Calculated properties

Q: What does r²SCAN give for AlInPd4Y2 in P-3m1?
A: The convex hull distance ΔE_hull is 33 meV/atom, the atomisation energy per atom is 4.73 eV per atom, the DOS at the Fermi level is 0.54 per eV per atom, the unrenormalized Sommerfeld coefficient γ0 is 10.24 mJ/(mol K²) and the D_calc is 7.94 g/cm^3.

Q: What does r²SCAN give for Cu2YLa3 in Pmc21?
A: The convex hull distance ΔE_hull is 23 meV/atom, the atomisation energy per atom is 4.07 eV per atom, the DOS at the Fermi level is 0.85 per eV per atom, the unrenormalized Sommerfeld coefficient γ0 is 12.06 mJ/(mol K²) and the D_calc is 6.39 g/cm^3.